Mg-Ti-Zn compound MgTi$_2$Zn [P4mm] / r2SCAN / cell volume V (4 atoms): 69.10 Å³
Hg$_8$Se$_5$Te$_3$ [P3m1] / PET-OMAD-S (machine-learned potential) / cell volume V: 495.6 Å³ / number of formula units Z: 1
strontium niobium lead oxide (Sr$_2$NbPbO$_6$) [P4/mmm] / PBEsol / cell volume V (Z = 1): 149.2 Å³
AlBN$_2$ [P$\bar{6}$m2] / rVV10 / cell volume V: 47.42 Å³ / number of atoms in the cell: 4
erbium chloride (ErCl$_3$) [Cmcm] / vdW-DF3-opt2 / cell volume V (16 atoms): 366.6 Å³
Sr$_7$Ti$_9$P$_4$O$_{16}$ [I4mm] / r2SCAN / cell volume V (72 atoms): 1027 Å³ / volume per atom: 14.27 Å³
PbHgSeTe [Cm] / PBEsol / cell volume V (Z = 4): 511.0 Å³
strontium nickel silver germanide (SrNiAgGe$_2$) [I$\bar{4}$m2] / r2SCAN / cell volume V: 194.9 Å³ / number of atoms in the cell: 10 / volume per atom: 19.49 Å³
sodium mercury indium telluride (Na$_3$Hg$_2$In$_3$Te$_8$) [P$\bar{4}$] / HSE06 / cell volume V: 601.9 Å³ / number of formula units Z: 1 / volume per atom: 37.62 Å³
vanadium oxide (VO$_2$) [Cmcm] / r2SCAN / cell volume V: 283.0 Å³ / number of formula units Z: 8
nickel gallium selenide (NiGa$_2$Se$_4$) [I$\bar{4}$2m] / SevenNet-0 (machine-learned potential) / cell volume V (14 atoms): 335.5 Å³
Cs$_7$Sn$_7$SbSe$_{12}$ [R3] / rev-vdW-DF2 / cell volume V (hexagonal axes): 3059 Å³ / number of atoms in the cell: 81
sodium neptunium molybdenum oxide (NaNpMo$_2$O$_8$) [I$\bar{4}$] / r2SCAN / cell volume V: 319.2 Å³ / number of atoms in the cell: 24
CrTeMo$_2$O$_{12}$ [I4mm] / PBE / cell volume V (32 atoms): 478.6 Å³ / volume per atom: 14.96 Å³
Ba$_2$SrCaSe$_3$S [P1] / r2SCAN / cell volume V (16 atoms): 505.8 Å³ / volume per atom: 31.61 Å³
potassium gallium tin selenide (KGaSn$_2$Se$_6$) [P1] / r2SCAN+rVV10 / cell volume V: 297.1 Å³ / number of formula units Z: 1 / volume per atom: 29.71 Å³
strontium hafnium oxide (SrHfO$_3$) [P4/mbm] / PBEsol / cell volume V (10 atoms): 135.0 Å³
Sc2O3 [R-3m] / r2SCAN / cell volume V (hexagonal axes, 15 atoms): 196.6 Å³
L10 CoPt [P4/mmm] / HSE06 (remark: doubtful: the cell isn't fully relaxed) / cell volume V (2 atoms): 28.50 Å³
lanthanum lutetium bismuth oxide (La$_5$LuBi$_2$O$_6$) [Cm] / r2SCAN / cell volume V (Z = 2): 611.8 Å³
lead tin titanium oxide (Pb$_2$SnTiO$_6$) [P4/mmm] / CHGNet 0.3.0 (machine-learned potential) / cell volume V (Z = 1): 133.2 Å³ / volume per atom: 13.32 Å³
CuGa$_2$PSeS [C222$_1$] / r2SCAN / cell volume V: 484.4 Å³ / number of atoms in the cell: 24
HgMgSeTe [R3m] / PBEsol / cell volume V (hexagonal axes): 369.4 Å³ / number of atoms in the cell: 12
magnesium tin bromide (MgSnBr$_6$) [R$\bar{3}$] / r2SCAN / cell volume V (hexagonal axes, Z = 3): 691.1 Å³
rubidium gold antimonide (RbAu$_2$Sb) [P6$_2$22] / HSE06 / cell volume V: 554.4 Å³ / number of formula units Z: 3
VB$_2$O$_4$ [P2$_1$/c] / r2SCAN+U / cell volume V (Z = 8): 468.2 Å³ / volume per atom: 8.360 Å³
Rb2NaAgTe2 [P-4m2] / PBE / cell volume V: 213.3 Å³ / number of atoms in the cell: 6
Ni-Cu-Zn compound Ni$_3$Cu$_2$Zn$_2$ [C2/m] / r2SCAN / cell volume V (Z = 2): 159.7 Å³
alpha-cristobalite SiO$_2$ [P4$_1$2$_1$2] / HSE06 / cell volume V (12 atoms): 182.7 Å³
mercury fluoride (HgF$_2$) [Pnma] / r2SCAN / cell volume V (12 atoms): 155.5 Å³ / volume per atom: 12.96 Å³
vanadium selenide (V$_2$Se$_5$) [P2$_1$/m] / r2SCAN+D3(BJ) / cell volume V: 320.9 Å³ / number of formula units Z: 2 / volume per atom: 22.92 Å³
Y-Ti-Ir-Al compound YTiIr$_2$Al [I$\bar{4}$m2] / SOGGA / cell volume V: 179.5 Å³ / number of formula units Z: 2